Simulation summary

## CaAgZn2Ga2 (P-3m1)
DFT (r2SCAN) results
interband contribution to ε_2 at 0.5 eV: 34
interband contribution to ε_2 at 0.75 eV: 41
interband contribution to ε_2 at 1 eV: 28
interband contribution to ε_2 at 1.25 eV: 22
interband contribution to ε_2 at 1.5 eV: 20
interband contribution to ε_2 at 2 eV: 20

## La2Zn4In3Al (No. 115)
DFT (r2SCAN) results
interband contribution to ε_2 at 3 eV: 17
interband contribution to ε_2 at 5 eV: 6.4

## Sc2In3 (No. 43)
DFT (r2SCAN) results
interband contribution to ε_2 at 3 eV: 13
interband contribution to ε_2 at 5 eV: 10

## ordered Mg0.8Zn0.2Pd3 (No. 123)
DFT (r2SCAN) results
interband contribution to ε_2 at 0.5 eV: 79
interband contribution to ε_2 at 0.75 eV: 51
interband contribution to ε_2 at 1 eV: 25
interband contribution to ε_2 at 1.25 eV: 17
interband contribution to ε_2 at 1.5 eV: 17
interband contribution to ε_2 at 2 eV: 17